First-principles data

Zn3MoN4 (space group Pmn21) by a search for surface states (r²SCAN) (remark: may differ on a face or cut of like energy) -> calculated extent of unoccupied surface states into the band gap 0.00 eV, calculated in-gap extent of occupied surface states above the bulk VBM 0.17 eV, calculated total extent of surface states into the band gap 0.17 eV